Computed values

formula & symmetry & method & result \\
\hline
MgNi3Pd4 & P4/mmm & r²SCAN & unit-cell volume 215.0 Å³; number of atoms in the cell 16 \\
Y$_2$TaNbO$_8$ & P2 & GGA-PBEsol & unit cell volume 144.7 Å³; number of formula units Z 1 \\
TmPtAs & P$\bar{6}$m2 & revTPSS & volume of the conventional unit cell 57.24 Å³; number of formula units Z 1 \\
ZrSi & F$\bar{4}$3m & optPBE-vdW & cell volume (8 atoms) 228.2 Å³ \\
MnC₂O₄·2H₂O & C2/c, #15 & r2SCAN+U+rVV10 & unit cell volume (Z = 4) 485.2 Å³ \\
MgPb & P4/mmm & GGA-PBE & volume of the conventional unit cell (Z = 1) 52.86 Å³ \\
(PHCl$_2$)(PF$_3$) & P1 & r2SCAN+D4 & unit cell volume 163.8 Å³; number of atoms in the cell 8 \\
Sb$_2$CuTe$_4$ & P3m1 & DFT-LDA & conventional cell volume 203.9 Å³; number of formula units Z 1; volume per atom 29.12 Å³ \\
Lu4PdGe8 & Pmm2 & GGA-PBE & unit-cell volume 262.0 Å³; number of atoms in the cell 13; volume per atom 20.15 Å³ \\
BiF₆Na & Fm3̄m & DFT-LDA & volume of the conventional unit cell (Z = 4) 584.4 Å³ \\
CdPb$_2$S$_2$Se & I4/mmm & GGA-PBEsol & unit cell volume 294.1 Å³; number of atoms in the cell 12 \\
MgAu$_2$In & Pm & r²SCAN & unit cell volume 78.56 Å³; number of formula units Z 1 \\
GeSbTe$_3$ & R$\bar{3}$ & PET-OMat-S+D3(BJ) (machine-learned potential) & volume of the conventional unit cell (hexagonal axes) 938.6 Å³; number of atoms in the cell 30; volume per atom 31.29 Å³ \\
La$_4$AgAl & P4/mmm & r²SCAN & unit cell volume 181.9 Å³; number of formula units Z 1 \\
ScTaPd$_2$Sn$_2$ & I$\bar{4}$2d & r²SCAN & unit-cell volume 492.5 Å³; number of formula units Z 4 \\
SrAu$_4$Sb & F$\bar{4}$3m & AM05 & cell volume V (24 atoms) 502.4 Å³; volume per atom 20.93 Å³ \\